DFT results

| Crystal | Space group | Functional | Result |
|---|---|---|---|
| Sc2CrZr3N6 | P2/m | r2SCAN | volume of the unit cell (Z = 1) 136.1 Å³ |
| LiZrBi | P4/nmm | r²SCAN+rVV10 | volume of the unit cell 146.0 Å³; number of formula units Z 2 |
| MoNb$_{7}$N$_{8}$ | P2/m | WC | volume of the unit cell 169.3 Å³; number of formula units Z 1; volume per atom 10.58 Å³ |
| Pb$_{4}$SSe$_{2}$Te | Cmmm | r2SCAN | volume of the unit cell 480.0 Å³; number of formula units Z 2 |
| C8H9NSe | P-1 | PET-OMat-S+D3(BJ) (machine-learned potential) | volume of the unit cell (Z = 2) 386.6 Å³; volume per atom 10.17 Å³ |
| Mg5NiPt4 | P4/mmm | r2SCAN | volume of the unit cell 151.1 Å³; number of atoms in the cell 10; volume per atom 15.11 Å³ |
| SrCaInN | Cmcm | r2SCAN | volume of the unit cell 390.2 Å³; number of formula units Z 4; volume per atom 24.39 Å³ |
| Mg$_{2}$Zn$_{3}$S$_{2}$Te$_{3}$ | R3m | PBEsol | volume of the unit cell (hexagonal axes) 781.7 Å³; number of formula units Z 3 |
| La3Li2Ga2 | C2/m | HSE06 | volume of the unit cell 374.1 Å³; number of formula units Z 2 |
| Y2AlN3 | C2/m | PET-OMat-S (machine-learned potential) | volume of the unit cell 314.9 Å³; number of formula units Z 4; volume per atom 13.12 Å³ |
| Hg8Se3Te5 | P3m1 | r2SCAN | volume of the unit cell (16 atoms) 532.6 Å³ |
| PbTi(BO3)2 | R-3 | HSE06 | volume of the unit cell (hexagonal axes) 343.5 Å³; number of atoms in the cell 30; volume per atom 11.45 Å³ |
| Ba6As3N | R-3 | r²SCAN+rVV10 | volume of the unit cell (hexagonal axes, 60 atoms) 2278 Å³; volume per atom 37.96 Å³ |
| ordered Cd$_{0.8}$Mg$_{0.2}$S$_{0.6}$Se$_{0.4}$ | Cm | PBEsol | volume of the unit cell (20 atoms) 513.7 Å³ |
| Ag3Cu | P63/mmc | HSE06 | volume of the unit cell 131.5 Å³; number of formula units Z 2; volume per atom 16.44 Å³ |
| InGaB5Sb7 | R3m | r2SCAN | volume of the unit cell (hexagonal axes, Z = 3) 926.1 Å³ |